Calculated properties

| Formula | Space group | Method | Result |
|---|---|---|---|
| GaAlTe2 | P-6m2 | r²SCAN+rVV10 | ab-plane effective electron mass 0.31 m0; electron effective mass along c 1.1 m0 |
| CsCuICl₆ | P1, triclinic | r²SCAN+rVV10 | electron effective mass at 5° from the b axis 12 m0; me* (16° from [111]) 18 m0 |
| YMoN3 | C2/c | r2SCAN | conduction-band effective mass at 31° from the c axis 1.1 m0; electron effective mass along b 1.6 m0; electron effective mass at 31° from the normal to the bc plane 3.6 m0 |
| silver fluoride (AgF) | P6₃/mmc, hexagonal | r2SCAN | ab-plane effective electron mass 0.44 m0; electron effective mass along c 0.46 m0 |
| Tl₆TeO₆ | R3̄, rhombohedral | r2SCAN | ab-plane effective electron mass 0.88 m0; electron effective mass along c 0.69 m0 |
| barium cerium zirconium arsenide (Ba₃Ce₂ZrAs₆) | C2/m, monoclinic | r²SCAN+rVV10 | me* (11° from [101]) 0.99 m0; electron effective mass along b 1.1 m0; me* (14° from [101̄]) 1.1 m0 |
| PdGa₂Br₆Cl₂ | C2/m, monoclinic | r²SCAN+rVV10 | electron effective mass along b 2.3 m0; me* (6° from [101]) 8.5 m0 |
| silver bismuth selenide (Ag₅BiSe₄) | Immm, orthorhombic | r2SCAN | effective mass of electrons along the crystallographic a axis 0.13 m0; electron effective mass along b 0.25 m0; electron effective mass along c 38 m0 |
| C4H10Cl2N6O4Zn | P21/c | r²SCAN+rVV10 | electron effective mass along b 2.3 m0; conduction-band effective mass at 3° from the a axis 3.0 m0; effective electron mass at 3° to the ab-plane normal 10 m0 |
| rubidium potassium cadmium fluoride (RbK₂CdF₅) | Immm, orthorhombic | r2SCAN | effective mass of electrons along the crystallographic a axis 0.54 m0; electron effective mass along c 0.56 m0; electron effective mass along b 0.57 m0 |
| CrV₃(PO₄)₆ | R3, rhombohedral | r²SCAN+U | ab-plane effective electron mass 8.7 m0; electron effective mass along c 8.6 m0 |
| barium calcium manganese selenide (BaCaMnSe₃) | Cmcm, orthorhombic | r²SCAN+rVV10 | effective mass of electrons along the crystallographic a axis 0.43 m0; electron effective mass along b 0.67 m0; electron effective mass along c 0.80 m0 |
| CsHgGa2I8 | P-3 | r²SCAN+rVV10 | ab-plane effective electron mass 0.76 m0; electron effective mass along c 0.33 m0 |
| SmCuS2 | P21/c | r2SCAN | electron effective mass along b 0.36 m0; me* (19° from [101]) 0.37 m0; conduction-band effective mass at 20° from the a axis 1.2 m0 |
| ZrP₂S₈ | P4̄n2, tetragonal | r²SCAN+rVV10 | ab-plane effective electron mass 9.8 m0; electron effective mass along c 0.93 m0 |
| Cu₃P₂Se₈ | P3̄m1, trigonal | r²SCAN+rVV10 | ab-plane effective electron mass 4.3 m0; electron effective mass along c 16 m0 |